First-principles data

When hexagonal Hf-Zr compound HfZr5 in P6/mmm, hexagonal is calculated with DFT (r2SCAN), the permittivity at 633 nm (ε1) is 3.9 and the permittivity at 633 nm (ε2) is 23. We ran r2SCAN+rVV10 on monoclinic Ba2SiS4 in P21/m, monoclinic and found that its energy of formation is -1.92 eV/atom. We ran r2SCAN and r2SCAN+rVV10 on trigonal Hf(SeO4)2 in P-3m1, trigonal (remark: has imaginary modes) and found that its electronic permittivity is 3.16, its refractive index is 1.78, its birefringence is 0.075, its reflectance below the gap is 0.078, its electronic polarisability is 15.8 Å³ per formula unit and its highest polar longitudinal frequency is 1054 cm-1. When columbite-type NiV2O6(100) in Pbcn, orthorhombic (outermost layer O, subsurface V) is calculated with r2SCAN+U, the moment within spheres of topmost atoms (Ni) is 1.66 μB. When Fe15O16 in P1 is calculated with r2SCAN+U (remark: the magnetic order is undecided), the largest atomic moment is 3.94 μB, the magnetisation is 0.07 T and the lead of parallel spins over the best other order is -39 meV per magnetic atom. We ran PBEsol + SOC on hexagonal K-Au compound KAu5 in P6/mmm, hexagonal and found that its electron phonon coupling lambda is 0.24, its three lowest branches share of lambda is 30 %, its superconducting temperature is 0.00 K, its superconducting temperature anisotropic is 0.00 K, its Sommerfeld coefficient with phonon enhancement is 4.2 mJ/(K² mol of formula units) and its states of both spins at Fermi level is 0.24 per eV per atom. When triclinic ZnVP2O7 in P-1, triclinic is calculated with r2SCAN+U, the mean spins with what they induce (V) is 3 μB. We ran r2SCAN+rVV10 on BaSn5Te6 in C2/m and found that its elastic constant (C11) is 71.4 GPa, its elastic constant (C12) is 18.8 GPa, its elastic constant (C13) is 31.8 GPa, its elastic constant (C22) is 71.5 GPa, its elastic constant (C23) is 33.8 GPa and its elastic constant (C33) is 57.0 GPa. When NpCl3F in C2/m is calculated with r2SCAN+rVV10, the electron mass (along b) is 3.3 m_e, the electron mass (at 18° from a) is 7.2 m_e and the electron mass (at 18° from the normal to the ab plane) is 16 m_e. When Y2Sc3S4 in P-3m1 is calculated with DFT (r2SCAN), the interband ε2 (0.5 eV) is 121, the interband ε2 (0.75 eV) is 40, the interband ε2 (1 eV) is 18, the interband ε2 (1.25 eV) is 13, the interband ε2 (1.5 eV) is 11 and the interband ε2 (2 eV) is 6.4. We ran DFT (r2SCAN) on Ti3Sn in Cmcm and found that its shear modulus is 50 GPa and its Young's modulus is 131 GPa. When monoclinic lead cadmium tin selenide Pb6CdSnSe8 in P2/m, monoclinic (under uniaxial strain of -1.5% in the [100] direction) is calculated with BEEF-vdW, the volume is 29.7 Å³/atom. We ran DFT (r2SCAN) on tetragonal Sc-Ti-Ag compound ScTiAg in P4/nmm, tetragonal and found that its states at the Fermi level per eV per atom of its element (Sc 3d) is 0.90, its states at the Fermi level per eV per atom of its element (Ti 3d) is 0.80 and its states at the Fermi level per eV per atom of its element (Ag 4d) is 0.025. We ran SevenNet-l3i5 (machine-learned potential) on tetragonal La-Pt-Zn-Al compound LaPtZnAl2 in I4mm, tetragonal and found that its bulk modulus is 84 GPa. We ran DFT (r2SCAN) on hexagonal barium plutonium nitride BaPuN2 in P63/mmc, hexagonal and found that its states at the Fermi level is 0.031 per eV per atom. We ran DFT (r2SCAN) on rhombohedral barium magnesium rhodium oxide Ba3MgRhO6 in R-3c, rhombohedral and found that its bulk over shear modulus is 2.18, its longitudinal sound speed is 5.26 km/s, its transverse sound speed is 2.81 km/s, its mean sound speed is 3.13 km/s, its Debye temperature is 376 K and its minimum lattice thermal conductivity is 0.98 W/(m K). We ran hybrid DFT (HSE06) on cubic rubidium sodium oxide RbNaO in F-43m, cubic and found that its onset of strong absorption (10 per μm) is 3.918 eV, its reflectance at 589 nm is 7.494 %, its refractive index at 589 nm is 1.754, its extinction coefficient at 589 nm is 0.000, its refractive index at 193 nm is 1.381 and its extinction coefficient at 193 nm is 0.395. When hexagonal thulium platinum phosphide TmPtP in P-6m2, hexagonal is calculated with DFT (r2SCAN), the elastic constant (C11) is 257 GPa, the elastic constant (C12) is 178 GPa, the elastic constant (C13) is 83.9 GPa, the elastic constant (C33) is 165 GPa and the elastic constant (C44) is 54.7 GPa. We ran DFT (r2SCAN) on monoclinic Mg-Co-Ga compound MgCoGa2 in P21/c, monoclinic and found that its electrons per atom (filled shells, Co 3d) is 8.1, its band centre from the Fermi level (filled shells, Co 3d) is -1.61 eV, its electrons per atom (filled shells, Ga 4s) is 1.2, its band centre from the Fermi level (filled shells, Ga 4s) is -6.82 eV, its electrons per atom (filled shells, Ga 4p) is 2.5 and its band centre from the Fermi level (filled shells, Ga 4p) is -3.74 eV. When free holes in monoclinic mercury cadmium sulfide Hg2CdS3 in Cc, monoclinic is calculated with HSE06 + SOC, the Seebeck coefficient at 600 K (doping 1e+18 per cm³) is 663 μV/K, the Seebeck coefficient at 600 K (doping 1e+19 per cm³) is 465 μV/K, the Seebeck coefficient at 600 K (doping 1e+20 per cm³) is 270 μV/K and the Seebeck coefficient at 600 K (doping 1e+21 per cm³) is 101 μV/K. We ran DFT (r2SCAN) on B3 MgSe and found that its band edge's slope at 300 K (valence edge at a fixed lattice) is 0.56 meV/K, its band edge's zero point shift (valence edge at a fixed lattice) is 112 meV and its band edge's shift at 300 K (valence edge at a fixed lattice) is 232 meV. We ran r2SCAN+rVV10 on hexagonal Ni2SbSe2 in P63/mmc, hexagonal and found that its electrons per atom (filled shells, Se 4p) is 4.4 and its band centre from the Fermi level (filled shells, Se 4p) is -3.36 eV. We ran r2SCAN+rVV10 on monoclinic lanthanum indium bismuth telluride La6InBi2Te3 in C2/m, monoclinic and found that its states at the Fermi level per eV per atom of its element (La 5d) is 0.48, its states at the Fermi level per eV per atom of its element (La 4f) is 0.079, its states at the Fermi level per eV per atom of its element (In 5s) is 0.002, its states at the Fermi level per eV per atom of its element (In 5p) is 0.51, its states at the Fermi level per eV per atom of its element (Bi 6s) is 0.001 and its states at the Fermi level per eV per atom of its element (Bi 6p) is 0.074. We ran HSE06 + SOC on electrons in SrTeO3·H2O in P21/c and found that its highest power factor over relaxation time (300 K) is 6.1 ×10¹⁰ W/(m K² s), its highest power factor over relaxation time (600 K) is 13 ×10¹⁰ W/(m K² s) and its highest power factor over relaxation time (900 K) is 15 ×10¹⁰ W/(m K² s).